Simulation summary

1. Pt4SrP6 (space group #15): HSE06 + spin-orbit coupling undoped Seebeck coefficient α at 600 K (scattering rate ∝ DOS) -617 μV/K, undoped Seebeck coefficient α at 900 K (scattering rate ∝ DOS) -424 μV/K
2. Ga5AgTe8 (space group #5): HSE06 + spin-orbit coupling undoped Seebeck coefficient α at 300 K (scattering rate ∝ DOS) -787 μV/K, undoped Seebeck coefficient α at 600 K (scattering rate ∝ DOS) -455 μV/K, undoped Seebeck coefficient α at 900 K (scattering rate ∝ DOS) -320 μV/K
3. ScB2C2 (space group Pbam): r2SCAN + spin-orbit coupling (remark: The undoped crystal's own electrons and holes change the coefficient by 10 μV/K or more up to 10²¹ per cm³ at 300 K, up to 10²¹ at 600 K and up to 10²¹ at 900 K, and the second set's often at heavier doping and lower temperature too. Those values, of which some even have their sign reversed, hang on the overlap, and on giving electrons and holes the same relaxation time. r2SCAN can close a real gap) undoped Seebeck coefficient α at 300 K (scattering rate ∝ DOS) 1 μV/K, undoped Seebeck coefficient α at 600 K (scattering rate ∝ DOS) 2 μV/K
4. BiTeSe (space group #12): r2SCAN + spin-orbit coupling (remark: The undoped crystal's own electrons and holes change the coefficient by 10 μV/K or more up to 10¹⁹ per cm³ at 300 K, up to 10²⁰ at 600 K and up to 10²⁰ at 900 K, and the second set's often at heavier doping and lower temperature too. Those values, of which some even have their sign reversed, hang on the gap, and on giving electrons and holes the same relaxation time. r2SCAN usually makes a gap too narrow. HSE06 gives these bands a gap of 0.04 eV) undoped Seebeck coefficient α at 300 K (scattering rate ∝ DOS) -6 μV/K, undoped Seebeck coefficient α at 600 K (scattering rate ∝ DOS) -51 μV/K, undoped Seebeck coefficient α at 900 K (scattering rate ∝ DOS) -75 μV/K
5. Bi2OSe2 (space group #129): r2SCAN + spin-orbit coupling (remark: The undoped crystal's own electrons and holes change the coefficient by 10 μV/K or more up to 10¹⁹ per cm³ at 600 K and up to 10²⁰ at 900 K, and the second set's often at heavier doping and lower temperature too. Those values, of which some even have their sign reversed, hang on the gap, and on giving electrons and holes the same relaxation time. r2SCAN usually makes a gap too narrow. HSE06 gives these bands a gap of 0.48 eV) undoped Seebeck coefficient α at 300 K (scattering rate ∝ DOS) -303 μV/K, undoped Seebeck coefficient α at 600 K (scattering rate ∝ DOS) -179 μV/K, undoped Seebeck coefficient α at 900 K (scattering rate ∝ DOS) -143 μV/K
6. RhScZnO4 (space group #74): r2SCAN + spin-orbit coupling (remark: The undoped crystal's own electrons and holes change the coefficient by 10 μV/K or more up to 10¹⁸ per cm³ at 900 K, and the second set's often at heavier doping and lower temperature too. Those values hang on the gap, and on giving electrons and holes the same relaxation time. r2SCAN usually makes a gap too narrow. HSE06 gives these bands a gap of 2.66 eV) undoped Seebeck coefficient α at 600 K (scattering rate ∝ DOS) -966 μV/K, undoped Seebeck coefficient α at 900 K (scattering rate ∝ DOS) -657 μV/K
7. Na2PdH2 (space group I4/mmm): r2SCAN + spin-orbit coupling (remark: The undoped crystal's own electrons and holes change the coefficient by 10 μV/K or more up to 10²⁰ per cm³ at 300 K, up to 10²¹ at 600 K and up to 10²¹ at 900 K, and the second set's often at heavier doping and lower temperature too. Those values, of which some even have their sign reversed, hang on the overlap, and on giving electrons and holes the same relaxation time. r2SCAN can close a real gap. HSE06 gives these bands no gap) undoped Seebeck coefficient α at 300 K (scattering rate ∝ DOS) -15 μV/K, undoped Seebeck coefficient α at 600 K (scattering rate ∝ DOS) -29 μV/K, undoped Seebeck coefficient α at 900 K (scattering rate ∝ DOS) -40 μV/K